Cd2Mg6S5Te3 in P3m1 by r2SCAN meta-GGA → mean atomic volume 27 Å³/atom
delafossite CuLaO₂ in R3̄m by r2SCAN meta-GGA → specific heat (300 K) 0.360 kJ/(kg K)
CoCu₂Se₄Sn in I4̄ by r2SCAN meta-GGA → electric field gradient V_zz at Co -0.84 ×10²¹ V/m², cobalt electric field gradient (EFG) asymmetry parameter 0.07, magnitude of e²qQ/h at the Co site 8.57 MHz, highest nuclear quadrupole resonance frequency of cobalt 1.84 MHz, electric field gradient V_zz at Sn -0.60 ×10²¹ V/m², tin electric field gradient (EFG) asymmetry parameter 0.10
Mg₄N₄Ti(101) in Cmcm by r2SCAN meta-GGA → surface energy γ 1.7 J m⁻²
Eu2ThH8 in Immm by r2SCAN meta-GGA → a-axis electron effective mass 1.2 m_0, effective mass of electrons along the crystallographic b axis 2.4 m_0, electron effective mass along [001] 14 m_0
Rb2NaPuOF5 in I4mm by r2SCAN meta-GGA → mean atomic volume 18 Å³/atom
CaGa₄O₈Sr in Imm2 by r2SCAN meta-GGA → largest electro-optic tensor element r_ij 1.43 pm/V, maximum n³r 8.26 pm/V, maximum electro-optic figure of merit n³r/ε (ε along the field) 0.67 pm/V
BaPd₅Si₂(100) in Immm by r2SCAN meta-GGA → work function 3.8 eV
Pnma BaBr₂ (100) grown on P4₂/mnm SnO₂ (100) by r2SCAN+rVV10 → work of separation 0.77 J m⁻², closest atomic contact across the interface 2.68 Å, interface dipole (ID) -0.05 eV
TiGeSi in C2/c by r2SCAN meta-GGA → EPC constant λ 0.32, percentage of the electron-phonon coupling constant λ from the three lowest branches 22 %, superconducting transition temperature 0.00 K, T_c (anisotropic) 0.00 K, γ (with electron-phonon mass enhancement) 3.4 mJ/(K² mol of formula units), DOS at E_F summed over both spin channels 0.36 per eV per atom
Sn5C4Ge in I-4 by DFT (PBEsol) → bulk elastic modulus 109 GPa
Mn₂Ta₃ in P4/mmm by r2SCAN meta-GGA (remark: metallic, and in good metals electrons carry most of the heat) → K/μ 2.15, longitudinal acoustic velocity 5.19 km s⁻¹, transverse sound velocity 2.78 km s⁻¹, average sound velocity 3.10 km s⁻¹, Debye temperature 375 K, κ_min 0.99 W m⁻¹ K⁻¹
Ir₃PdTi₄ in Pmma by r2SCAN meta-GGA → real relative permittivity (n² − k²) at 633 nm 1.9, ε″(633 nm) 23
MoNbSe₈Ta₂ in Imm2, neutral V_Se center (site 4 of 4), 24-atom supercell, referenced to the pure elements by SevenNet-0 (machine-learned potential) (remark: doubtful: it includes the strain energy of another functional's geometry) → E_form 2.3 eV
CaIn₆Pd₆ in Immm by r2SCAN meta-GGA → enthalpy of formation -0.6 eV atom⁻¹
YSc3O6 in Ia-3 by r2SCAN meta-GGA → enthalpy of formation -3.8 eV atom⁻¹
Ga₂Na₂STe₃ in P3m1 by HSE06+D3(BJ) → enthalpy of formation -0.2 eV atom⁻¹
BiOPSr₄ in I4mm by HSE06 hybrid DFT (remark: doubtful) → m_h* (harmonic average over directions) 0.326 m_0
Co₂Sc₃Si₃(010) in Cmcm, top layer 2 Sc, then 2 Si by r2SCAN meta-GGA → magnetic moment within the atomic spheres of the uppermost Co atoms 0.87 Bohr magnetons
CdCu₂Se₃SiTe in Cm by GW (G0W0@r2SCAN) → quasiparticle residue at the top of the valence band 0.71, quasiparticle renormalization factor Z at the CBM 0.77
K₂O₄W in C2/m by r2SCAN+U → rigidity modulus 10 GPa, Young's modulus E 26 GPa
Ga2GeO5 in Cmcm, N on O's site, site 4c at 0 0.26 0.25 by r2SCAN with HSE06 band edges (remark: further charges may be stable) → ZPL position for electron capture by a center of charge 0 2.92 eV, Franck–Condon relaxation energy on electron trapping by the 0 charge state 1.26 eV, avg. phonon energy (e⁻ capture at q = 0) 65 meV, lower bound to the Huang-Rhys S factor for electron capture at a centre in charge state 0 19.3, luminescence peak if a centre of charge 0 captures an electron radiatively 1.66 eV
Cs₂I₆Tc in Fm3̄m by r2SCAN+rVV10 → ΔE_hull 0.0 meV per atom, cohesive energy of the solid 2.88 eV atom⁻¹, mass per unit volume 5.06 g/cc, ΔE_f with SOC -0.989 eV atom⁻¹
In₀.₂₅Ga₀.₇₅As₀.₅P₀.₅/GaAs interface grown on GaAs(001) by HSE06 + spin-orbit coupling → band offset CBM(second layer) − CBM(first layer) -0.044 eV, band offset VBM(first layer) − VBM(second layer) -0.208 eV, calculated energy gap of the first layer 1.556 eV, calculated energy gap of the second layer 1.304 eV
Ba2MgMoO6 in Fm-3m by r2SCAN meta-GGA → dimensionless Fröhlich coupling strength for electrons 2.86, electron polaron binding energy 204 meV, electron polaron mass 2.3 m_0, Fröhlich coupling constant α for holes 3.88, h⁺ polaron binding energy 282 meV, hole polaron effective mass 5.7 m_0
MoTeS on PtSe2 by r2SCAN+rVV10 with HSE06 band edges (remark: this method failed a lab check: barrier for holes) → band offset VBM(bottom layer) − VBM(top layer) 0.338 eV
zincblende AsGa by DD-RSH-CAM with spin-orbit coupling → calculated DD-RSH-CAM minimum direct gap minus fundamental gap 0.00 eV
Cl₂CrFK in P4/mmm by HSE06 hybrid DFT → calculated minimum vertical gap between the valence and conduction bands 2.95 eV
Ge₄STe₃ in R3m by r2SCAN+D4 → mean atomic volume 27 Å³/atom
O₇V₂Y₂ in P1̄, at T = 600 K by r2SCAN+U → median phonon mean free path for heat conduction 20 nm, median group velocity of heat-carrying phonons 3.2 km s⁻¹, thermal-conductivity-weighted median phonon lifetime 5.2 ps
AgCa₃Si₃ in C2/m by r2SCAN meta-GGA → electric field gradient V_zz at Ag 8.61 ×10²¹ V/m², silver electric field gradient (EFG) asymmetry parameter 0.25
Na₂RbSe₄Ta in I4̄2m, 2 GPa by HSE06 hybrid DFT → calculated E_g^dir 2.867 eV